Computed values

- Sc6Ir7Ga16 (Fm-3m): r2SCAN (remark: metallic, and in good metals electrons carry most of the heat) Pugh's ratio B/G 3.07, longitudinal sound velocity 4.64 km/s, transverse acoustic velocity 2.21 km/s, average elastic wave velocity vm 2.49 km/s, Debye temperature θD 293 K, minimum phonon thermal conductivity 0.79 W/m·K
- Gd₂Rh₆BC (Fm3̄m, cubic): PBEsol enthalpy of formation -0.64 eV/atom